Calculated properties

r²SCAN gives Li2MgGa3 intermetallic in I41/amd a mass density of 4.11 g/cm3, an energy of cohesion of 2.41 eV atom⁻¹ and a Fermi-level density of states of 0.34 per eV per atom.